compound  system  method  remark  result
amorphous Zr2Al2O7  S on O's site  HSE  this method missed its lab check; a learned potential made the glass; only 3 of 6 sites gave a value  site-to-site standard deviation of the vertical transition level (+2 → +1) relative to the valence band maximum 0.34 eV
Al₄₀O₆₀ glass  H interstitial  HSE  this method missed its lab check; a learned potential made the glass  site-to-site standard deviation of the vertical transition level (0 → +1) relative to the valence band maximum 1.04 eV; site-to-site standard deviation of the vertical transition level (0 → -1) relative to the valence band maximum 0.31 eV; site-to-site standard deviation of the vertical transition level (-1 → 0) relative to the valence band maximum 0.26 eV
La₂₀Al₂₀O₆₀ glass  N interstitial  HSE  this method missed its lab check; a learned potential made the glass  site-to-site standard deviation of the vertical transition level (0 → +1) relative to the valence band maximum 0.40 eV; site-to-site standard deviation of the vertical transition level (0 → -1) relative to the valence band maximum 0.19 eV; site-to-site standard deviation of the vertical transition level (-1 → 0) relative to the valence band maximum 0.46 eV; site-to-site standard deviation of the vertical transition level (-2 → -1) relative to the valence band maximum 0.31 eV; site-to-site standard deviation of the vertical transition level (-2 → -3) relative to the valence band maximum 0.14 eV; site-to-site standard deviation of the vertical transition level (-3 → -2) relative to the valence band maximum 0.37 eV
Hf₁₈.₁₈Si₁₈.₁₈N₁₈.₁₈O₄₅.₄₅ glass  substitutional Al on the Hf site  HSE  this method missed its lab check in oxides; a learned potential made the glass; only 3 of 6 sites gave a value  site-to-site standard deviation of the vertical transition level (0 → -1) relative to the valence band maximum 0.26 eV
Ge₃₃.₃₃O₆₆.₆₇ glass  substitutional Ga on the Ge site  HSE  this method missed its lab check; a learned potential made the glass  site-to-site standard deviation of the vertical transition level (0 → -1) relative to the valence band maximum 0.34 eV; site-to-site standard deviation of the vertical transition level (-1 → 0) relative to the valence band maximum 0.17 eV
amorphous Sc2O3  interstitial H  HSE  this method missed its lab check; a learned potential made the glass  site-to-site standard deviation of the vertical transition level (0 → +1) relative to the valence band maximum 0.52 eV; site-to-site standard deviation of the vertical transition level (-1 → 0) relative to the valence band maximum 0.20 eV
amorphous Ge2As3Se5  electrons trapped by the film itself  HSE  this method missed its lab check; a learned potential made the glass  site-to-site standard deviation of the vertical transition level (-1 → 0) relative to the valence band maximum 0.15 eV
Si₄₀N₄₀O₂₀ glass  substitutional Ir on the Si site  HSE  this method missed its lab check in oxides; a learned potential made the glass  site-to-site standard deviation of the vertical transition level (+1 → 0) relative to the valence band maximum 0.33 eV; site-to-site standard deviation of the vertical transition level (0 → -1) relative to the valence band maximum 0.41 eV; site-to-site standard deviation of the vertical transition level (-1 → 0) relative to the valence band maximum 0.62 eV; site-to-site standard deviation of the vertical transition level (-1 → -2) relative to the valence band maximum 0.61 eV; site-to-site standard deviation of the vertical transition level (-2 → -1) relative to the valence band maximum 0.64 eV
La₄₀O₆₀ glass  substitutional Zr on the La site  HSE  this method missed its lab check; a learned potential made the glass; only 2 of 5 sites gave a value  site-to-site standard deviation of the vertical transition level (0 → +1) relative to the valence band maximum 0.19 eV